formula, symmetry, functional, result
Al₂MoW₅, "P4̄m2, tetragonal", r2SCAN meta-GGA, cell volume V (8 atoms) 122.6 Å³; volume per atom 15.32 Å³
Ni₇O₂₇Sr₁₄, "P3, trigonal", r2SCAN meta-GGA, cell volume V 630.2 Å³; number of formula units Z 1
O₈Se₄Te₂Zn₆, "P2₁, monoclinic", r2SCAN+rVV10, cell volume V (Z = 2) 710.8 Å³
Au₂Cs₃P₂Rb, "Pm, monoclinic", GGA-PBEsol, cell volume V 260.9 Å³; number of formula units Z 1
Ga₄SSe₃, "P6₃mc, hexagonal", SevenNet-0+D3(BJ) (machine-learned potential), cell volume V 384.1 Å³; number of formula units Z 2
Ta3Nb3Ga2, Pmm2, GGA-PBEsol, cell volume V 134.7 Å³; number of formula units Z 1
C₃N₃Nb₄V₂, "C2/m, monoclinic", GGA-PBEsol, cell volume V 243.0 Å³; number of formula units Z 2
Mg3ZnS2Te2, Pmm2, HSE06 hybrid DFT, cell volume V 214.9 Å³; number of atoms in the cell 8
AuGeLu, "P6₃mc, hexagonal", r2SCAN meta-GGA, cell volume V (Z = 2) 120.1 Å³
Ag2GeSe2S, Cmc21, HSE06+D3, cell volume V (24 atoms) 561.1 Å³; volume per atom 23.38 Å³
RuTi, "P4/mmm, tetragonal", r2SCAN meta-GGA, cell volume V (2 atoms) 28.82 Å³; volume per atom 14.41 Å³
Ca4SiGeO8, Cmmm, rigid-ion Morse (force field), cell volume V 317.9 Å³; number of formula units Z 2
Ag₃NbS₄, "P4̄3m, cubic", r2SCAN meta-GGA, cell volume V (8 atoms) 221.9 Å³
Cs₂F₄KRb, "P2/m, monoclinic", HSE06 hybrid DFT, cell volume V 195.5 Å³; number of atoms in the cell 8
GaTi₃, "Pm3̄n, cubic", SCAN, cell volume V (Z = 2) 129.1 Å³
LaRe₄Si₂, "Cmmm, orthorhombic", r2SCAN meta-GGA, cell volume V (14 atoms) 244.4 Å³